Simulation summary

r2SCAN+rVV10 gives the (001) GeTe2 surface in I-42d, No. 122 (terminated by a half-occupied layer of Ge over 2 Te) a mean surface energy of 0.37 J/m² and a mean tensile surface stress averaged over directions of 0.5 N/m.